Computed values

bilayer SiTe2 by r²SCAN+rVV10 => normal traction–separation stiffness 46.3 GPa/nm, interlayer sliding stiffness 12.2 GPa/nm, gap between the layers' outermost nuclei 3.546 Å
Na2CaP2S6·8H2O (C2/c) by r²SCAN+rVV10 => energy above the hull (EAH) 12 meV/atom, energy of cohesion 3.69 eV/atom, density 1.90 g/cc
rhombohedral Ti2Se3 (R-3c, rhombohedral) by r2SCAN => mean atomic volume 20.9 Å³/atom
orthorhombic Ra3SrPo4 (Cmmm, orthorhombic) by r²SCAN + SOC => E_g (r2SCAN+SOC) 1.25 eV
tetragonal PaNp4S10 (I4/m, tetragonal) by r2SCAN => computed E_g^SOC 0.00 eV
triclinic CrTa2O5N (P1, triclinic) by r²SCAN+U shifted to the HSE06 gap => n(589 nm) at 33° from the b axis 2.37, principal refractive index at 589 nm (33° from a) 2.42, n at 589 nm along the indicatrix axis 15° from the crystallographic c axis 2.61
orthorhombic ZrMoNiSi3 (Amm2, orthorhombic) by r2SCAN => density of states within about 0.2 eV of the Fermi energy 0.438 states/eV per atom
rhombohedral Al2(CN2)3 (R-3c, rhombohedral), Be_{Al} by r²SCAN with HSE06 band edges (remark: further charges may be stable) => no. of unpaired electrons for defect charge 0 1, no. of unpaired electrons for defect charge -1 0.00
monoclinic BiSbS3 (C2/m, monoclinic) by r²SCAN and r²SCAN+rVV10 => static dielectric constant ε_0 42.0
tetragonal InCrSbO6 (P4_2nm, tetragonal) by r²SCAN+U => number of electrons in occupied 5s states per Sb atom 0.7, band center ε_5s − E_VBM of occupied Sb states -8.44 eV, number of electrons in occupied 5p states per Sb atom 1.0, band center ε_5p − E_VBM of occupied Sb states -5.04 eV, number of electrons in occupied 2p states per O atom 4.9, band center ε_2p − E_VBM of occupied O states -2.90 eV
orthorhombic MgIrPtB (Amm2, orthorhombic) by r2SCAN => absorptive part ε_2 of the interband dielectric function averaged from 800 to 2500 nm 17
cubic Zr4Zn2N (Fd-3m, cubic) by r2SCAN => magnetization M 0.00 Bohr magnetons per atom